First-principles data

* Y₂PdAu₈ (space group Immm, orthorhombic): DFT (r2SCAN) distance to the convex hull 87 meV per atom, cohesive energy Ec 4.12 eV per atom, DOS at the Fermi level 0.38 per eV per atom, bare linear specific-heat coefficient γb 10.0 mJ/(mol K²), mass density 14.33 g/cm³, E_form (SOC) -0.507 eV per atom
* Ti₅MoMn₆ (space group Immm, orthorhombic): PBEsol+DMFT Sommerfeld parameter γ 28.94 mJ/(mol K²)
* AgScSn₂Te₄ (space group P2/m, monoclinic): r2SCAN+rVV10 distance to the convex hull 73 meV per atom, cohesive energy Ec 3.58 eV per atom, DOS at the Fermi level 0.016 per eV per atom, bare linear specific-heat coefficient γb 0.32 mJ/(mol K²), mass density 6.47 g/cm³, E_form (SOC) -0.524 eV per atom
* HfVB₄ (space group Pmma, orthorhombic), 2/2 superlattice: PBEsol+DMFT Sommerfeld parameter γ 7.866 mJ/(mol K²)
* PdAg₄Au₅ (space group P1̄, triclinic): DFT (r2SCAN) distance to the convex hull 13 meV per atom, cohesive energy Ec 3.35 eV per atom, DOS at the Fermi level 0.28 per eV per atom, bare linear specific-heat coefficient γb 6.5 mJ/(mol K²), mass density 14.78 g/cm³, E_form (SOC) -0.083 eV per atom
* Ba₄LaMg₅ (space group P4/mmm, tetragonal): DFT (r2SCAN) distance to the convex hull 33 meV per atom, cohesive energy Ec 2.12 eV per atom, DOS at the Fermi level 0.78 per eV per atom, bare linear specific-heat coefficient γb 18.4 mJ/(mol K²), mass density 3.39 g/cm³
* Co₂ZrSi₂ (space group I4/mmm, tetragonal): PBEsol+DMFT Sommerfeld parameter γ 7.905 mJ/(mol K²)
* BaCoO3 (space group Cmcm): PBEsol+DMFT Sommerfeld parameter γ 66.50 mJ/(mol K²)
* PrOs₂Si₂ (space group I4/mmm, tetragonal): DFT (r2SCAN) (remark: 4f levels left out) distance to the convex hull 0.0 meV per atom, DOS at the Fermi level 0.46 per eV per atom, bare linear specific-heat coefficient γb 5.45 mJ/(mol K²), mass density 10.9 g/cm³, E_form (SOC) -0.743 eV per atom
* BaPd₂Sb₂, (100) thin film, roughly 7 Å in thickness, outermost Pd sites occupied by Pt: PBEsol+DMFT Sommerfeld parameter γ 6.820 mJ/(mol K²)
* PdCu₄Ga₄ (space group I4/mmm, tetragonal): DFT (r2SCAN) distance to the convex hull 108 meV per atom, cohesive energy Ec 3.58 eV per atom, DOS at the Fermi level 0.25 per eV per atom, bare linear specific-heat coefficient γb 5.40 mJ/(mol K²), mass density 8.75 g/cm³
* HfCoGe (space group Pnma, orthorhombic): PBEsol+DMFT Sommerfeld parameter γ 6.579 mJ/(mol K²)